interface between ScPd and Ge(111)
functional: r2SCAN meta-GGA
interface energy: 0.11 J m⁻²

Mg4AuIn in I422
functional: HSE06 hybrid DFT
remark: without LO-TO splitting
highest Γ-point phonon frequency: 260 1/cm

Cs23AlTh12Se36 in Cm, monoclinic
functional: HSE06 hybrid DFT
net magnetic moment μ: 0.00 μB/atom

Hf3ZnIn2 in P4/mmm, tetragonal
functional: r2SCAN meta-GGA
real part of the dielectric constant at a wavelength of 633 nm: 2.5
imaginary part of the dielectric function at 633 nm: 16

Sc4AgAl3 in I4/mmm
functional: DFT (PBEsol)
electronic density of states near the Fermi level (within about 0.2 eV): 0.679 states/eV per atom
G_VRH: 36.92 GPa
E_VRH: 96.60 GPa
single-crystal elastic constant C11: 160.6 GPa
single-crystal elastic constant C12: 11.95 GPa
single-crystal elastic constant C13: 78.60 GPa

Ag2Sc2ZrS6 in P-31m, electrons
functional: r2SCAN+SOC
remark: The undoped crystal's own electrons and holes change the coefficient by 10 μV/K or more up to 10¹⁸ per cm³ at 900 K, and the second set's often at heavier doping and lower temperature too. Those values hang on the gap, and on giving electrons and holes the same relaxation time. r2SCAN usually makes a gap too narrow. HSE06 gives these bands a gap of 1.69 eV
thermopower S with 1e+18 carriers/cm³ at room temperature: -550 μV/K
thermopower S with 1e+19 carriers/cm³ at room temperature: -354 μV/K
thermopower S with 1e+20 carriers/cm³ at room temperature: -172 μV/K
thermopower S with 1e+21 carriers/cm³ at room temperature: -52 μV/K

PdAuBi in I4mm, tetragonal
functional: r2SCAN meta-GGA
shortest Au–Bi bond length: 2.84 Å
shortest Pd–Au bond length: 2.96 Å

GaSe2 in P1
functional: MS0
calculated energy band gap: 1.11 eV

ZrPd6Cu5 in Cmmm, orthorhombic
functional: r2SCAN meta-GGA
mean atomic volume: 14.0 Å^3/atom

TiFeRhAl in F-43m, (111) surface, ending in Ti over Rh, from the bulk band edges
functional: HSE06 hybrid DFT
E_vac − E_VBM: 3.31 eV

IrGaGe in F-43m, cubic, cell parameters taken from CoGaGe
functional: HSE06 hybrid DFT
lowest q = 0 optical phonon frequency ν_opt (minus sign if imaginary): 242.2 1/cm

ErP3O9 in Cc, monoclinic
functional: r2SCAN meta-GGA
remark: 4f levels left out
energy above hull (E_hull): 11 meV per atom
density: 3.57 g cm⁻³

YScGe2O7 in C2, monoclinic, hole-type charge carriers
functional: HSE06+SOC
thermopower S with 1e+18 carriers/cm³ at 900 K: 806 μV/K
thermopower S with 1e+19 carriers/cm³ at 900 K: 608 μV/K
thermopower S with 1e+20 carriers/cm³ at 900 K: 410 μV/K
thermopower S with 1e+21 carriers/cm³ at 900 K: 218 μV/K

Cs2AgGaCl6 in Fm-3m, cubic
functional: HSE06 hybrid DFT
calculated energy band gap: 2.30 eV

Ti3S3Se2Te in P3m1, trigonal
functional: MS1
electronic density of states near the Fermi level (within about 0.2 eV): 0.284 states/eV per atom

AgTa(PO4)2 in C2/m
functional: r2SCAN meta-GGA
energy above hull (E_hull): 13 meV per atom
crystal binding energy relative to isolated atoms: 5.70 eV/atom
density: 4.37 g cm⁻³
heat of formation with spin-orbit effects included: -2.336 eV/atom

SrLa2F8 in Cm, holes
functional: r2SCAN+SOC
thermopower S with 1e+18 carriers/cm³ at 900 K: 844 μV/K
thermopower S with 1e+19 carriers/cm³ at 900 K: 646 μV/K
thermopower S with 1e+20 carriers/cm³ at 900 K: 448 μV/K
thermopower S with 1e+21 carriers/cm³ at 900 K: 252 μV/K

AuAsF6 in Ia-3
functional: r2SCAN meta-GGA
formation energy: -1.81 eV/atom

PrAlSi2 in P-3m1, trigonal
functional: r2SCAN meta-GGA
ε2 at 0.5 eV excluding the intraband (Drude) term: 53
ε2 at 0.75 eV excluding the intraband (Drude) term: 20
ε2 at 1 eV excluding the intraband (Drude) term: 15
ε2 at 1.25 eV excluding the intraband (Drude) term: 18
ε2 at 1.5 eV excluding the intraband (Drude) term: 17
ε2 at 2 eV excluding the intraband (Drude) term: 23

CrSb2S6 in C2/m, monoclinic, evaluated at temperature T = 600 K
functional: r2SCAN+rVV10
remark: metallic, and in good metals electrons carry most of the heat; the lattice part leaves out scattering by electrons, so may be too high
κ_lat (a axis): 2.4 W/mK
b-axis lattice thermal conductivity: 5.0 W/mK
lattice thermal conductivity along the c axis: 1.9 W/mK

BaPt5Sn3 in Cmcm, orthorhombic, 119Sn Mössbauer parameters
functional: r2SCAN meta-GGA
mean isomer shift δ with respect to CaSnO3 or SnO2: 1.53 mm/s

ordered Ge0.4375Si0.5625 in P1, triclinic, hole-type charge carriers
functional: r2SCAN+SOC
remark: The undoped crystal's own electrons and holes change the coefficient by 10 μV/K or more up to 10¹⁹ per cm³ at 900 K, and the second set's often at heavier doping and lower temperature too. Those values hang on the gap, and on giving electrons and holes the same relaxation time. r2SCAN usually makes a gap too narrow. HSE06 gives these bands a gap of 1.00 eV
(S²σ/τ)_max at room temperature subject to abs(S) ≥ 100 μV/K: 10 ×10¹⁰ W/(m K² s)

La3Ir2Ga4 in C2/m, monoclinic
functional: r2SCAN meta-GGA
spectral reflectance R(λ) at 450 nm: 45 %
spectral reflectance R(λ) at 550 nm: 47 %
spectral reflectance R(λ) at 633 nm: 56 %
spectral reflectance R(λ) at 650 nm: 57 %

La3ZnAl2 in P4/mmm, tetragonal
functional: r2SCAN meta-GGA
volume-normalized absorption cross section of a small nanosphere in water (400–700 nm): 14 μm²/μm³
volume-normalized absorption cross section of a small nanosphere in water (700–1350 nm): 3.6 μm²/μm³

CuAl2AsSe2(100) in I-4m2, tetragonal, CuAl2AsSe2-terminated, with CuAl2AsSe2 beneath
functional: r2SCAN meta-GGA
surface relaxation Δz of the outer Cu atoms (relative to the slab center, outward positive): -0.66 Å
surface relaxation Δz of the outer Al atoms (relative to the slab center, outward positive): -0.59 Å
surface relaxation Δz of the outer As atoms (relative to the slab center, outward positive): 0.25 Å

BiMnO4 in Cmcm, orthorhombic
functional: r2SCAN+U
electron DOS effective mass: 5.0 m0
300 K effective density of conduction-band states NC: 2.8e+20 per cm³
separation between the lowest conduction band and the next one of the same spin: 0.02 eV
hole effective mass mh*: 0.66 m0
hole density-of-states effective mass: 1.3 m0
Nv at room temperature: 3.6e+19 per cm³

Ta4Rh5Sb5 in I-4, tetragonal
functional: r2SCAN meta-GGA
ab-plane effective electron mass: 1.2 m0
electron effective mass me* along the c direction: 0.40 m0

Mn(CO3)(O2) in P1
functional: r2SCAN+U+rVV10
density: 2.86 g cm⁻³

PNF2 in Cmc21, electrons
functional: r2SCAN+SOC
(S²σ/τ)_max at room temperature subject to abs(S) ≥ 100 μV/K: 3.3 ×10¹⁰ W/(m K² s)

YSc3(BO3)4 in R32, rhombohedral
functional: HSE06 hybrid DFT
calculated energy band gap: 6.57 eV

Ca4SnSe5 in C2/m, monoclinic
functional: r2SCAN and r2SCAN+rVV10
εs: 19.9

Ba2SrSn2As4 in C2/m, monoclinic
functional: r2SCAN+rVV10
plasma frequency: 2.91 eV
vF,rms: 9.04 ×10⁵ m/s
ρ0 × λ: 52.9 ×10⁻¹⁶ Ω m²
ωp,min: 0.29 eV
maximum plasma frequency: 4.90 eV
figure of merit ρλ along the optimal transport axis: 18.7 ×10⁻¹⁶ Ω m²